Task: estimate the r2SCAN result for Sc₂CrZrS₆ (R3, No. 146).
Answer: atomic volume 20.5 Å^3/atom

Q: What does r²SCAN+rVV10 give for Cd₇ZnTe₈ (F4̄3m, No. 216)?
A: The atomic volume is 34.0 Å^3/atom.

Task: estimate the r2SCAN result for Cs₂GeBr₃Cl₂I (Cm, No. 8).
Answer: atomic volume 35.8 Å^3/atom

Q: What does PET-OMat-S (machine-learned potential) give for ZnAlInS₂Te₂ (C2, No. 5)?
A: The atomic volume is 28.4 Å^3/atom.

Q: What does PBEsol give for Rh3In5Te2 (I-43m)?
A: The atomic volume is 20.6 Å^3/atom.

Q: What does r²SCAN+rVV10 give for CuIn6Sb2 (P-62m)?
A: The atomic volume is 25.1 Å^3/atom.

Q: What does r²SCAN+rVV10 give for CsAcTiS4 (P21/m)?
A: The atomic volume is 30.5 Å^3/atom.

Q: What does r2SCAN give for BaRhIrGa₂ (I4̄m2, No. 119)?
A: The atomic volume is 20.7 Å^3/atom.

Q: What does GFN1-xTB (tight binding) give for NiAs-type BeTe (P63/mmc)?
A: The atomic volume is 17.8 Å^3/atom.

Q: What does r²SCAN+rVV10 give for FrPbI₂Br (P4/mmm, No. 123)?
A: The atomic volume is 46.5 Å^3/atom.

Task: estimate the r²SCAN+SOC result for Y₂Ga₂Se (C2/m, No. 12).
Answer: atomic volume 22.3 Å^3/atom